DFT-r2SCAN predicts that SrLa3Mn4Sn4 intermetallic in Pm has a crystallographic density D_x of 6.29 g/cm3, an energy relative to competing phases of 45 meV/atom, a cohesion energy of 3.85 eV/atom and a N(E_F) of 0.46 per eV per atom.
DFT-r2SCAN gives ordered Hf0.5Zr1.5C in Imm2 a crystallographic density D_x of 7.66 g/cm3, an energy relative to competing phases of 6 meV/atom, a cohesion energy of 7.19 eV/atom and a N(E_F) of 0.30 per eV per atom.
DFT-r2SCAN gives Li2Zr2TaN5 in C2/m a crystallographic density D_x of 6.58 g/cm3 and a cohesion energy of 6.14 eV/atom.
DFT-r2SCAN predicts that Li2Au6In intermetallic in P4_2/mnm has a crystallographic density D_x of 14.22 g/cm3, an energy relative to competing phases of 17 meV/atom, a cohesion energy of 3.26 eV/atom and a N(E_F) of 0.25 per eV per atom.
DFT-r2SCAN predicts that Zr4Ge2CN in P-3m1 has a crystallographic density D_x of 6.872 g/cm3, a mean nearest-neighbour (NN) spacing of 2.437 Å, an a-axis lattice constant of 3.312 Å, a length of lattice vector c of 13.64 Å and an average Ge-site bond length (12 nearest neighbors) of 3.092 Å.
DFT-r2SCAN gives Ca2ZnP2 (calcium zinc phosphide) in Cmc2_1 a crystallographic density D_x of 3.14 g/cm3, an energy relative to competing phases of -65 meV/atom and a cohesion energy of 3.65 eV/atom.
DFT-r2SCAN predicts that CoIrTe6 (cobalt iridium telluride) in R-3 (remark: elastically unstable) has a crystallographic density D_x of 8.69 g/cm3.
DFT-r2SCAN predicts that Ir2Si (iridium silicide) in P2/m has a crystallographic density D_x of 16.91 g/cm3, an energy relative to competing phases of 198 meV/atom, a cohesion energy of 6.67 eV/atom and a N(E_F) of 0.47 per eV per atom. As measured, Ir2Si (Pnma) has a density of 17.066 g/cm³ (X-ray).
r2SCANh predicts that RaZn7Sc16O32 (radium zinc scandium oxide) in Cm has a crystallographic density D_x of 4.65 g/cm3 and an energy relative to competing phases of 114 meV/atom.
DFT-r2SCAN gives ZnY3PO3F2 in P4/nmm a crystallographic density D_x of 5.13 g/cm3, an energy relative to competing phases of 26 meV/atom and a cohesion energy of 6.09 eV/atom.
DFT-r2SCAN gives Cs2As2OF10 in P21/m a crystallographic density D_x of 3.91 g/cm3.
DFT-r2SCAN predicts that TiRh2Ga intermetallic in Fm-3m has a crystallographic density D_x of 9.523 g/cm3, a mean nearest-neighbour (NN) spacing of 2.636 Å, an a-axis lattice constant of 6.087 Å and an average Rh-site bond length (8 nearest neighbors) of 2.636 Å.
r2SCAN+rVV10 predicts that non-crystalline GeSeS (atomic ratio Ge:Se:S = 12:54:34) (remark: a learned potential made the glass) has a dens. of 3.528 g/cm3, an elastic modulus of 11.184 GPa, a mean coordination of 2.240, a bond length (mean) of 2.282 Å and a formation energy of -0.024 eV/atom.
DFT-r2SCAN predicts that NaRhS2 (sodium rhodium sulfide) in P-3m1 has a crystallographic density D_x of 4.44 g/cm3, an energy relative to competing phases of -72 meV/atom and a cohesion energy of 4.05 eV/atom.
DFT-PBEsol predicts that CoV intermetallic in Pm-3m (+1% uniaxial strain along [110]) has a crystallographic density D_x of 7.805 g/cm3, a mean nearest-neighbour (NN) spacing of 2.468 Å, a shortest V–X distance (X in the first shell) of 2.468 Å, a longest V–neighbour distance in the first coordination sphere of 2.484 Å and an average strain perpendicular to the loading direction of -0.359 %.
DFT-r2SCAN gives Ba2NiGa7 in P-4m2 a crystallographic density D_x of 6.34 g/cm3.
r2SCAN+rVV10 predicts that amorphous Ti90Ge10 oxide (remark: a learned potential made the glass) has a mass density ρ_m of 4.02 g/cm3.
DFT-r2SCAN predicts that Ca8CuAu2 intermetallic in Cm has a crystallographic density D_x of 3.62 g/cm3.
DFT-r2SCAN predicts that HfPdCoGa intermetallic in F-43m has a crystallographic density D_x of 11.31 g/cm3, a mean nearest-neighbour (NN) spacing of 2.702 Å, an a-axis lattice constant of 6.239 Å and an average Co-site bond length (8 nearest neighbors) of 2.702 Å.